Calculated properties

Q: What does r2SCAN+rVV10 give for La₄SrTe₅ in #139?
A: The strontium electric field gradient (Vzz) is 1.37 ×10²¹ V/m², the electric field gradient asymmetry η at the strontium nucleus is 0.00, the magnitude of the Sr quadrupole coupling constant is 10.1 MHz and the highest Sr NQR frequency is 1.68 MHz.

Q: What does DFT (r2SCAN) give for NdMnSi in P4/nmm?
A: The manganese electric field gradient (Vzz) is -0.46 ×10²¹ V/m², the electric field gradient asymmetry η at the manganese nucleus is 0.00, the magnitude of the Mn quadrupole coupling constant is 3.69 MHz, the highest Mn NQR frequency is 1.11 MHz, the silicon electric field gradient (Vzz) is 0.99 ×10²¹ V/m² and the electric field gradient asymmetry η at the silicon nucleus is 0.11.

Q: What does r2SCAN+U+rVV10 give for MnN₂H₆Cl₂ in #12?
A: The manganese electric field gradient (Vzz) is -8.51 ×10²¹ V/m², the electric field gradient asymmetry η at the manganese nucleus is 0.13, the magnitude of the Mn quadrupole coupling constant is 67.9 MHz, the highest Mn NQR frequency is 20.3 MHz, the nitrogen electric field gradient (Vzz) is -5.90 ×10²¹ V/m² and the electric field gradient asymmetry η at the nitrogen nucleus is 0.06.

Q: What does r2SCAN+rVV10 give for Sr₆PS₂Br₃ in #12?
A: The phosphorus electric field gradient (Vzz) is 1.03 ×10²¹ V/m², the electric field gradient asymmetry η at the phosphorus nucleus is 0.02, the sulfur electric field gradient (Vzz) is 1.20 ×10²¹ V/m², the electric field gradient asymmetry η at the sulfur nucleus is 0.03, the magnitude of the S quadrupole coupling constant is 2.01 MHz and the highest S NQR frequency is 1.00 MHz.

Q: What does DFT (r2SCAN) give for GaPtPd in #62?
A: The palladium electric field gradient (Vzz) is 3.06 ×10²¹ V/m², the electric field gradient asymmetry η at the palladium nucleus is 0.35, the magnitude of the Pd quadrupole coupling constant is 48.9 MHz, the highest Pd NQR frequency is 14.3 MHz, the gallium electric field gradient (Vzz) is 5.06 ×10²¹ V/m² and the electric field gradient asymmetry η at the gallium nucleus is 0.07.

Q: What does DFT (r2SCAN) give for Ni₂Co₇Fe in #2?
A: The iron electric field gradient (Vzz) is 1.47 ×10²¹ V/m², the electric field gradient asymmetry η at the iron nucleus is 0.77, the nickel electric field gradient (Vzz) is -1.24 ×10²¹ V/m², the electric field gradient asymmetry η at the nickel nucleus is 0.28, the magnitude of the Ni quadrupole coupling constant is 4.84 MHz and the highest Ni NQR frequency is 2.45 MHz.

Task: estimate the DFT (r2SCAN) result for Al₆Ru₅Fe in #71.
Answer: iron electric field gradient (Vzz) 3.11 ×10²¹ V/m² and electric field gradient asymmetry η at the iron nucleus 0.71

Q: What does DFT (r2SCAN) give for CrCo₂S₄ in #74?
A: The chromium electric field gradient (Vzz) is 1.31 ×10²¹ V/m², the electric field gradient asymmetry η at the chromium nucleus is 0.58, the magnitude of the Cr quadrupole coupling constant is 4.74 MHz and the highest Cr NQR frequency is 2.50 MHz.